{"formula": "CuCr3Se5", "sg": "Pna21", "xc": "DFT (r2SCAN)", "remark": "the magnetic order is undecided", "total magnetic moment [μB per formula unit]": 9.0}
{"formula": "thallium cadmium telluride (Tl2Cd2Te3)", "sg": "Imm2, #44", "xc": "DFT (r2SCAN)", "magnetic moment [μB per formula unit]": 0.00}
{"formula": "CrPd4Au4", "sg": "I4/mmm", "xc": "BEEF-vdW", "remark": "not the ground state", "net moment per formula unit [μB]": 3.84}
{"formula": "Ru-Rh-Co-Cu compound Ru2Rh4CoCu", "sg": "C222, #21", "xc": "DFT (r2SCAN)", "remark": "another spin order may be lower", "net magnetisation per formula unit [μB]": 3.44}
{"formula": "lithium vanadium sulfide (Li3VS4)", "sg": "P-43m, #215", "xc": "r2SCAN+rVV10", "net magnetic moment [μB/formula unit]": 0.00}
{"formula": "indium gallium selenide (InGaSe3)", "sg": "P6_1, #169", "xc": "r2SCAN+rVV10", "magnetic moment per formula unit [μB]": 0.00}
{"formula": "silver copper nickel fluoride (AgCu2NiF7)", "sg": "P-1, #2", "xc": "DFT (r2SCAN)", "remark": "another spin order may be lower", "total magnetic moment [μB per formula unit]": 1.00}
{"formula": "Pd2BiTe", "sg": "P-6m2", "xc": "r2SCAN+rVV10", "magnetic moment [μB per formula unit]": 0.00}
{"formula": "manganese diboride", "sg": "P6/mmm, #191", "xc": "vdW-DF-cx+SOC", "magnetic moment [μB per formula unit]": 0.00}
{"formula": "barium iron niobate", "sg": "P4/mmm, #123", "xc": "DFT (PBE)", "remark": "other calculations of this phase find no net moment", "magnetic moment per formula unit [μB]": 4.26}
{"formula": "scandium nickel iridium silicide (ScNiIrSi3)", "sg": "I4/mmm, #139", "xc": "DFT (r2SCAN)", "net magnetic moment [μB per formula unit]": 0.00}
{"formula": "lithium manganese oxide (Li6Mn2O5)", "sg": "C2, #5", "xc": "DFT (r2SCAN)", "total magnetic moment [μB per formula unit]": 0.00}